Calculated properties

the study of a defect in DD-RSH-CAM (in r²SCAN's lattice) predicts that a F interstitial (F$_{\mathrm{i}}$) in Zn$_{4}$Se$_{3}$S (space group R3m) has a defect's donor level by DD-RSH-CAM, below the conduction-band bottom of 2.55 eV, a defect's acceptor level by DD-RSH-CAM, above the valence-band top of 0.56 eV and a defect's deepest level by DD-RSH-CAM, from the nearer band edge of 0.56 eV.